First-principles data

With r2SCAN with HSE06 band edges, we obtain for monoclinic strontium gallate in P2_1/c, #14 (remark: only lower bounds) an n-type doping limit below the CBM of -0.50 eV.